Simulation summary

According to DFT (r2SCAN), monoclinic SnIrS (P21/c) has a pressure derivative of the band gap of -4.1 meV/GPa, a calculated bandgap volume deformation potential αV of 0.51 eV, a calculated slope of the minimum direct gap vs. ln(V/V0) of -2.67 eV and a K of 126 GPa. At the r2SCAN+rVV10 level, orthorhombic CsNaHgSe2 (Cmme) shows a pressure derivative of the band gap of 62.9 meV/GPa, a calculated bandgap volume deformation potential αV of -1.13 eV, a calculated slope of the minimum direct gap vs. ln(V/V0) of -1.31 eV and a K of 18.0 GPa. According to DFT (r2SCAN), Y3AgSiS7 (P63) has a pressure derivative of the band gap of -29.3 meV/GPa, a calculated bandgap volume deformation potential αV of 2.13 eV, a calculated slope of the minimum direct gap vs. ln(V/V0) of 1.46 eV and a K of 72.5 GPa. According to r2SCAN+rVV10, SbNS2Cl6 (Immm) has a pressure derivative of the band gap of -169 meV/GPa, a calculated bandgap volume deformation potential αV of 2.54 eV, a calculated slope of the minimum direct gap vs. ln(V/V0) of 2.54 eV and a K of 15.1 GPa. According to DFT (r2SCAN), monoclinic MgMoO4 (P2/c) has a pressure derivative of the band gap of -12.7 meV/GPa, a calculated bandgap volume deformation potential αV of 1.60 eV, a calculated slope of the minimum direct gap vs. ln(V/V0) of -1.09 eV and a K of 126 GPa. According to DFT (r2SCAN), triclinic GeAs2O7 (P-1) has a pressure derivative of the band gap of 81.6 meV/GPa, a calculated bandgap volume deformation potential αV of -5.64 eV, a calculated slope of the minimum direct gap vs. ln(V/V0) of -5.64 eV and a K of 69.1 GPa. According to r2SCAN+rVV10, orthorhombic Pb3O(BO3)F (Pbcm) has a pressure derivative of the band gap of -55.6 meV/GPa, a calculated bandgap volume deformation potential αV of 2.32 eV, a calculated slope of the minimum direct gap vs. ln(V/V0) of 2.32 eV and a K of 41.8 GPa. At the r2SCAN+U level, Mn(NO3)2 (Pa-3) shows a pressure derivative of the band gap of -41.7 meV/GPa, a calculated bandgap volume deformation potential αV of 1.40 eV, a calculated slope of the minimum direct gap vs. ln(V/V0) of 1.18 eV, a fractional change in magnetic moment per fractional change in volume of 0.02 and a K of 33.7 GPa. According to DFT (r2SCAN), monoclinic BiMgF5 (C2/c) has a pressure derivative of the band gap of 28.6 meV/GPa, a calculated bandgap volume deformation potential αV of -2.19 eV and a K of 76.5 GPa. According to DFT (r2SCAN), tetragonal BaY2ZnS5 (I4/mcm) has a pressure derivative of the band gap of -25.2 meV/GPa, a calculated bandgap volume deformation potential αV of 1.80 eV, a calculated slope of the minimum direct gap vs. ln(V/V0) of 1.80 eV and a K of 71.5 GPa. According to r2SCAN+U, monoclinic Y2NiCoO6 (P21/c) has a pressure derivative of the band gap of 6.9 meV/GPa, a calculated bandgap volume deformation potential αV of -1.32 eV, a calculated slope of the minimum direct gap vs. ln(V/V0) of -1.59 eV, a fractional change in magnetic moment per fractional change in volume of 0.70 and a K of 192 GPa. According to DFT (r2SCAN), trigonal BaAlRuO6 (P312) has a pressure derivative of the band gap of 11.4 meV/GPa, a calculated bandgap volume deformation potential αV of -0.94 eV, a calculated slope of the minimum direct gap vs. ln(V/V0) of -1.01 eV, a fractional change in magnetic moment per fractional change in volume of 0.09 and a K of 82.4 GPa. At the DFT (r2SCAN) level, tetragonal Y2Mo3O12 (P-421m) shows a pressure derivative of the band gap of 9.5 meV/GPa, a calculated bandgap volume deformation potential αV of -0.63 eV, a calculated slope of the minimum direct gap vs. ln(V/V0) of -0.65 eV and a K of 65.9 GPa. At the DFT (r2SCAN) level, zircon-type SmAsO4 (remark: 4f levels left out) shows a pressure derivative of the band gap of 43.2 meV/GPa, a calculated bandgap volume deformation potential αV of -5.73 eV, a calculated slope of the minimum direct gap vs. ln(V/V0) of -5.73 eV and a K of 132 GPa. At the DFT (r2SCAN) level, K4B10O15(OH)4 (C2/c) shows a pressure derivative of the band gap of 154 meV/GPa, a calculated bandgap volume deformation potential αV of -5.33 eV, a calculated slope of the minimum direct gap vs. ln(V/V0) of -5.52 eV and a K of 34.6 GPa. At the DFT (r2SCAN) level, strontianite (SrCO3) (Pnma) shows a pressure derivative of the band gap of -1.1 meV/GPa, a calculated bandgap volume deformation potential αV of 0.07 eV, a calculated slope of the minimum direct gap vs. ln(V/V0) of -0.07 eV and a K of 62.0 GPa. When it is measured, the bulk modulus is 58 GPa (strontianite, diamond-anvil direct volume measurement). At the DFT (r2SCAN) level, TlAlF4 (P4/mmm) shows a pressure derivative of the band gap of 1.2 meV/GPa, a calculated bandgap volume deformation potential αV of -0.08 eV, a calculated slope of the minimum direct gap vs. ln(V/V0) of 0.64 eV and a K of 65.9 GPa. According to r2SCAN+U, CuCo(SO4)2 (P21/c) has a pressure derivative of the band gap of 2.2 meV/GPa, a calculated bandgap volume deformation potential αV of -0.14 eV, a calculated slope of the minimum direct gap vs. ln(V/V0) of -0.45 eV, a fractional change in magnetic moment per fractional change in volume of 0.05 and a K of 61.2 GPa. At the DFT (r2SCAN) level, trigonal BiInMoO6 (P-31c) shows a pressure derivative of the band gap of -42.5 meV/GPa, a calculated bandgap volume deformation potential αV of 5.27 eV, a calculated slope of the minimum direct gap vs. ln(V/V0) of 5.40 eV and a K of 124 GPa. According to r2SCAN+U, triclinic V2O3F3 (P1) has a pressure derivative of the band gap of -43.5 meV/GPa, a calculated bandgap volume deformation potential αV of 1.11 eV, a calculated slope of the minimum direct gap vs. ln(V/V0) of 0.94 eV, a fractional change in magnetic moment per fractional change in volume of 0.20 and a K of 25.5 GPa. According to DFT (r2SCAN), tetragonal ZnSeO4 (I-4) has a pressure derivative of the band gap of 13.5 meV/GPa, a calculated bandgap volume deformation potential αV of -0.23 eV, a calculated slope of the minimum direct gap vs. ln(V/V0) of 0.10 eV and a K of 17.2 GPa. At the r2SCAN+rVV10 level, triclinic C24H30O18P6Tb2 (P-1) (remark: 4f levels left out) shows a pressure derivative of the band gap of -73.5 meV/GPa, a calculated bandgap volume deformation potential αV of 1.28 eV, a calculated slope of the minimum direct gap vs. ln(V/V0) of 1.23 eV and a K of 17.4 GPa. At the r2SCAN+rVV10 level, SrAg2Se2 (P-3m1) shows a pressure derivative of the band gap of 24.6 meV/GPa, a calculated bandgap volume deformation potential αV of -1.38 eV, a calculated slope of the minimum direct gap vs. ln(V/V0) of -1.38 eV and a K of 56.1 GPa. At the DFT (r2SCAN) level, cubic BaSrMgTeO6 (F-43m) shows a pressure derivative of the band gap of 60.5 meV/GPa, a calculated bandgap volume deformation potential αV of -7.90 eV, a calculated slope of the minimum direct gap vs. ln(V/V0) of -7.90 eV and a K of 131 GPa. At the r2SCAN+rVV10 level, monoclinic HgZn2Te3 (Cc) shows a pressure derivative of the band gap of 80.9 meV/GPa, a calculated bandgap volume deformation potential αV of -3.98 eV, a calculated slope of the minimum direct gap vs. ln(V/V0) of -3.98 eV and a K of 49.2 GPa. According to r2SCAN+rVV10, orthorhombic Ba4OS3 (Pmm2) has a pressure derivative of the band gap of -52.0 meV/GPa, a calculated bandgap volume deformation potential αV of 2.42 eV, a calculated slope of the minimum direct gap vs. ln(V/V0) of 2.42 eV and a K of 46.5 GPa. According to r2SCAN+rVV10, Ho2MgSe4 (Fd-3m) (remark: 4f levels left out) has a pressure derivative of the band gap of -26.5 meV/GPa, a calculated bandgap volume deformation potential αV of 1.58 eV, a calculated slope of the minimum direct gap vs. ln(V/V0) of 1.58 eV and a K of 59.9 GPa. According to r2SCAN+rVV10, monoclinic CuAuF5 (C2/c) has a pressure derivative of the band gap of -80.5 meV/GPa, a calculated bandgap volume deformation potential αV of 2.11 eV, a calculated slope of the minimum direct gap vs. ln(V/V0) of 1.67 eV, a fractional change in magnetic moment per fractional change in volume of 0.02 and a K of 26.2 GPa. At the r2SCAN+rVV10 level, sulvanite-type Cu3NbTe4 shows a pressure derivative of the band gap of -32.7 meV/GPa, a calculated bandgap volume deformation potential αV of 1.25 eV, a calculated slope of the minimum direct gap vs. ln(V/V0) of 0.38 eV and a K of 38.2 GPa. According to DFT (r2SCAN), tetragonal Pb2ZrTiO6 (P4mm) has a pressure derivative of the band gap of -10.4 meV/GPa, a calculated bandgap volume deformation potential αV of 0.95 eV, a calculated slope of the minimum direct gap vs. ln(V/V0) of 6.38 eV and a K of 90.7 GPa. Experimentally, PbZr0.5Ti0.5O3 (alloy) has a bulk modulus of 76 GPa (ceramic, sample possibly porous). At the r2SCAN+U level, AgMn(PO4)2 (C2/m) shows a pressure derivative of the band gap of 14.0 meV/GPa, a calculated bandgap volume deformation potential αV of -1.01 eV, a fractional change in magnetic moment per fractional change in volume of 0.06 and a K of 71.7 GPa. According to r2SCAN+rVV10, C22H32N2O5 (P1) has a pressure derivative of the band gap of -179 meV/GPa, a calculated bandgap volume deformation potential αV of 1.67 eV, a calculated slope of the minimum direct gap vs. ln(V/V0) of 0.87 eV and a K of 9.3 GPa.